{"compound": "Ti₁₂Al₃Ge", "space_group": "Pmmm", "method": "DFT (r2SCAN)", "energy above the convex hull [meV atom⁻¹]": 62, "cohesive energy [eV atom⁻¹]": 4.71, "D(EF) [per eV per atom]": 0.98, "Sommerfeld constant without mass enhancement [mJ/(mol K²)]": 37.1, "density [g/cm^3]": 4.55}
{"compound": "Sc₄CCl₆", "space_group": "Pbam", "method": "DFT (r2SCAN)", "energy above the convex hull [meV atom⁻¹]": 0.0, "cohesive energy [eV atom⁻¹]": 4.96, "D(EF) [per eV per atom]": 0.36, "Sommerfeld constant without mass enhancement [mJ/(mol K²)]": 9.2, "density [g/cm^3]": 2.67}
{"compound": "Ni₄FeS₄", "space_group": "I-42m", "method": "DFT (r2SCAN)", "energy above the convex hull [meV atom⁻¹]": 56, "cohesive energy [eV atom⁻¹]": 4.31, "D(EF) [per eV per atom]": 0.60, "Sommerfeld constant without mass enhancement [mJ/(mol K²)]": 12.69, "density [g/cm^3]": 5.17}
{"compound": "RbAgCrTe₃", "space_group": "P2₁/m", "method": "r²SCAN+rVV10", "energy above the convex hull [meV atom⁻¹]": 34, "cohesive energy [eV atom⁻¹]": 3.10, "D(EF) [per eV per atom]": 0.28, "Sommerfeld constant without mass enhancement [mJ/(mol K²)]": 3.96, "density [g/cm^3]": 5.83, "formation energy with SOC [eV atom⁻¹]": -0.555}
{"compound": "SrLaRh2O6", "space_group": "Imm2", "method": "DFT (r2SCAN)", "energy above the convex hull [meV atom⁻¹]": 15, "cohesive energy [eV atom⁻¹]": 5.47, "D(EF) [per eV per atom]": 0.39, "Sommerfeld constant without mass enhancement [mJ/(mol K²)]": 9.3, "density [g/cm^3]": 7.14}
{"compound": "Ba₂Pd₂Zn", "space_group": "R-3m", "method": "r²SCAN+rVV10", "energy above the convex hull [meV atom⁻¹]": 55, "cohesive energy [eV atom⁻¹]": 3.49, "D(EF) [per eV per atom]": 0.65, "Sommerfeld constant without mass enhancement [mJ/(mol K²)]": 7.60, "density [g/cm^3]": 5.59}
{"compound": "YbPdCu₄", "space_group": "F-43m", "method": "DFT (r2SCAN)", "energy above the convex hull [meV atom⁻¹]": 14, "cohesive energy [eV atom⁻¹]": 3.91, "D(EF) [per eV per atom]": 0.46, "Sommerfeld constant without mass enhancement [mJ/(mol K²)]": 6.48, "density [g/cm^3]": 10.38, "formation energy with SOC [eV atom⁻¹]": -0.313, "experimental value": "Sommerfeld coefficient 199.8 mJ/(mol K²) (heavy-fermion low-temperature C/T)"}
{"compound": "CuAuSn", "space_group": "I4/mmm", "method": "DFT (r2SCAN)", "energy above the convex hull [meV atom⁻¹]": 24, "cohesive energy [eV atom⁻¹]": 3.59, "D(EF) [per eV per atom]": 0.29, "Sommerfeld constant without mass enhancement [mJ/(mol K²)]": 2.07, "density [g/cm^3]": 11.62, "formation energy with SOC [eV atom⁻¹]": -0.070}
{"compound": "Tl₂CeU₂S₆", "space_group": "C2/m", "method": "r²SCAN+rVV10", "energy above the convex hull [meV atom⁻¹]": 80, "cohesive energy [eV atom⁻¹]": 5.15, "D(EF) [per eV per atom]": 0.29, "Sommerfeld constant without mass enhancement [mJ/(mol K²)]": 7.4, "density [g/cm^3]": 6.25, "formation energy with SOC [eV atom⁻¹]": -1.520}
{"compound": "BaIrCuGa₂", "space_group": "P4/mmm", "method": "DFT (r2SCAN)", "energy above the convex hull [meV atom⁻¹]": 75, "cohesive energy [eV atom⁻¹]": 4.17, "D(EF) [per eV per atom]": 0.30, "Sommerfeld constant without mass enhancement [mJ/(mol K²)]": 3.50, "density [g/cm^3]": 7.77, "formation energy with SOC [eV atom⁻¹]": -0.420}
{"compound": "CaLa₂Mg₃", "space_group": "P4/mmm", "method": "DFT (r2SCAN)", "energy above the convex hull [meV atom⁻¹]": 14, "cohesive energy [eV atom⁻¹]": 2.62, "D(EF) [per eV per atom]": 0.76, "Sommerfeld constant without mass enhancement [mJ/(mol K²)]": 10.80, "density [g/cm^3]": 3.42}
{"compound": "HfPo₂", "space_group": "P-3m1", "method": "r²SCAN+rVV10", "energy above the convex hull [meV atom⁻¹]": 0.0, "cohesive energy [eV atom⁻¹]": 4.50, "D(EF) [per eV per atom]": 0.27, "Sommerfeld constant without mass enhancement [mJ/(mol K²)]": 1.92, "density [g/cm^3]": 9.97, "formation energy with SOC [eV atom⁻¹]": -0.550}
{"compound": "Ca2GaSn4", "space_group": "I4/mmm", "method": "DFT (r2SCAN)", "energy above the convex hull [meV atom⁻¹]": 140, "cohesive energy [eV atom⁻¹]": 3.21, "D(EF) [per eV per atom]": 0.52, "Sommerfeld constant without mass enhancement [mJ/(mol K²)]": 8.47, "density [g/cm^3]": 5.38, "formation energy with SOC [eV atom⁻¹]": -0.351}
{"compound": "La₂IrSn", "space_group": "Cmcm", "method": "DFT (r2SCAN)", "energy above the convex hull [meV atom⁻¹]": 59, "cohesive energy [eV atom⁻¹]": 5.38, "D(EF) [per eV per atom]": 0.50, "Sommerfeld constant without mass enhancement [mJ/(mol K²)]": 4.72, "density [g/cm^3]": 8.47, "formation energy with SOC [eV atom⁻¹]": -0.804}
{"compound": "La₂AsS", "space_group": "P4/mmm", "method": "r²SCAN+rVV10", "energy above the convex hull [meV atom⁻¹]": 4, "cohesive energy [eV atom⁻¹]": 5.82, "D(EF) [per eV per atom]": 0.37, "Sommerfeld constant without mass enhancement [mJ/(mol K²)]": 3.48, "density [g/cm^3]": 5.84}
{"compound": "Cu₂ZrGa", "space_group": "Fm-3m", "method": "DFT (r2SCAN)", "energy above the convex hull [meV atom⁻¹]": 61, "cohesive energy [eV atom⁻¹]": 4.41, "D(EF) [per eV per atom]": 0.28, "Sommerfeld constant without mass enhancement [mJ/(mol K²)]": 2.68, "density [g/cm^3]": 8.10}